* Mg$_3$ZnV$_8$O$_{16}$ [C2, no. 5], T/K = 300: r2SCAN+U median free path (heat carriers) 200 nm, median speed (heat carriers) 4.1 km/s, median lifetime (heat carriers) 34 ps
* CuIn3P2S2 [P-4m2], at 300 K: r²SCAN median free path (heat carriers) 150 nm, median speed (heat carriers) 2.4 km/s, median lifetime (heat carriers) 70 ps
* Co2MnSe4 [C2/m], at 600 K: r²SCAN median free path (heat carriers) 6.7 nm, median speed (heat carriers) 2.2 km/s, median lifetime (heat carriers) 3.0 ps
* SrNiCoF6 [P-31c], at 300 K: r2SCAN+U median free path (heat carriers) 19 nm, median speed (heat carriers) 2.5 km/s, median lifetime (heat carriers) 7.3 ps
* BaTm$_2$NiO$_5$ [Immm, no. 71], T/K = 300: r2SCAN+U median free path (heat carriers) 12 nm, median speed (heat carriers) 2.7 km/s, median lifetime (heat carriers) 4.5 ps
* ordered Ga$_{0.75}$Al$_{0.25}$N [Pm, no. 6], T/K = 300: r²SCAN median free path (heat carriers) 610 nm, median speed (heat carriers) 4.3 km/s, median lifetime (heat carriers) 130 ps
* MgNi$_2$IrO$_6$ [R3, no. 146], T/K = 600: r2SCAN+U median free path (heat carriers) 25 nm, median speed (heat carriers) 3.3 km/s, median lifetime (heat carriers) 7.1 ps
* Ca$_2$NiTeO$_6$ [P2$_1$/c, no. 14], T/K = 300: r2SCAN+U median free path (heat carriers) 31 nm, median speed (heat carriers) 3.5 km/s, median lifetime (heat carriers) 7.4 ps
* BaCuScS$_3$ [Cmcm, no. 63], T/K = 300: r²SCAN median free path (heat carriers) 17 nm, median speed (heat carriers) 2.6 km/s, median lifetime (heat carriers) 8.7 ps
* BaCu$_2$O$_3$ [Cmmm, no. 65], T/K = 300: r²SCAN median free path (heat carriers) 21 nm, median speed (heat carriers) 2.9 km/s, median lifetime (heat carriers) 8.1 ps
* YAlTe2 [Pm], at 600 K: r2SCAN+rVV10 median free path (heat carriers) 10 nm, median speed (heat carriers) 2.3 km/s, median lifetime (heat carriers) 4.5 ps
* Mg$_2$Al$_2$Se$_4$S [P$\bar{3}$m1, no. 164], T/K = 600: r2SCAN+rVV10 median free path (heat carriers) 10 nm, median speed (heat carriers) 2.4 km/s, median lifetime (heat carriers) 4.2 ps
* Mn$_3$Co$_{20}$B$_6$ [Fm$\bar{3}$m, no. 225], T/K = 300: r²SCAN median free path (heat carriers) 39 nm, median speed (heat carriers) 3.3 km/s, median lifetime (heat carriers) 9.9 ps
* SrCa$_2$WO$_6$ [R3, no. 146], T/K = 300: r²SCAN median free path (heat carriers) 38 nm, median speed (heat carriers) 2.9 km/s, median lifetime (heat carriers) 10 ps
* BiIn$_2$IrO$_8$ [Cmmm, no. 65], T/K = 600: r²SCAN median free path (heat carriers) 24 nm, median speed (heat carriers) 2.9 km/s, median lifetime (heat carriers) 7.7 ps
* Sn$_3$IrS$_8$ [C2/m, no. 12], T/K = 600: r2SCAN+rVV10 median free path (heat carriers) 27 nm, median speed (heat carriers) 2.9 km/s, median lifetime (heat carriers) 8.9 ps
* half-Heusler VCoSn, T/K = 600: r²SCAN median free path (heat carriers) 22 nm, median speed (heat carriers) 2.8 km/s, median lifetime (heat carriers) 7.3 ps
* Y2NiMnO6 [P21/c], at 300 K: r2SCAN+U median free path (heat carriers) 52 nm, median speed (heat carriers) 3.6 km/s, median lifetime (heat carriers) 11 ps
* GaAlS$_3$ [Cc, no. 9], T/K = 600: r²SCAN median free path (heat carriers) 45 nm, median speed (heat carriers) 2.7 km/s, median lifetime (heat carriers) 14 ps
* LaHfTaO6 [P-31c], at 600 K: r²SCAN median free path (heat carriers) 9.7 nm, median speed (heat carriers) 2.4 km/s, median lifetime (heat carriers) 3.8 ps
* BaAuSeF [Cmme, no. 67], T/K = 300: r²SCAN median free path (heat carriers) 17 nm, median speed (heat carriers) 1.4 km/s, median lifetime (heat carriers) 12 ps
* strontium magnesium molybdate double perovskite [P2$_1$/c, no. 14], T/K = 600: r²SCAN median free path (heat carriers) 1.1 nm, median speed (heat carriers) 2.5 km/s, median lifetime (heat carriers) 0.71 ps
* Zn$_2$GaTaN$_4$ [Pmn2$_1$, no. 31], T/K = 300: r²SCAN median free path (heat carriers) 260 nm, median speed (heat carriers) 2.9 km/s, median lifetime (heat carriers) 77 ps
* Ba4FeTaO8 [Cmmm], at 300 K: r2SCAN+U median free path (heat carriers) 41 nm, median speed (heat carriers) 2.5 km/s, median lifetime (heat carriers) 14 ps